DFT results

| Formula | Space group | Theory | Magnetic moment [μB/formula unit] |
|---|---|---|---|
| AgMg2InS4 | Cm | r2SCAN meta-GGA | 0.00 |